DFT results

CaPt2SnTi (space group I-4m2) by OFR2 -> volume of the conventional unit cell (Z = 2) 203.4 Å³, volume per atom 20.34 Å³
cinnabar (mercury sulfide) by PET-OMAD-S+D3(BJ) (machine-learned potential) -> unit cell volume (6 atoms) 129.1 Å³, volume per atom 21.51 Å³